Simulation summary

We ran PBEsol on SrHfV2O8 [#12] ([001] axis strained uniaxially by +0.75%) and found that its lowest optical phonon at the zone centre (negative if imaginary) is 36.23 cm⁻¹, its mean electronic relative permittivity is 3.869 and its long-wavelength refractive index (mean over directions) is 1.967.
We ran r2SCAN on Cu2HgPbSSe3 [Cm] and found that its lowest optical phonon at the zone centre (negative if imaginary) is 38.95 cm⁻¹.
When Al3W2Mo [#10] is calculated with EAM (force field), the lowest optical phonon at the zone centre (negative if imaginary) is 65.56 cm⁻¹.
When Ga3AlSb4 [#38] (+2.4% uniaxial deformation along [001], cell otherwise fixed) is calculated with PET-OMAD-S (machine-learned potential), the lowest optical phonon at the zone centre (negative if imaginary) is 43.09 cm⁻¹.